First-principles data

Q: What does PBEsol give for InGa4Al2P7 (R3m)?
A: The hole eff. mass (directional harmonic avg.) is 0.333 m0.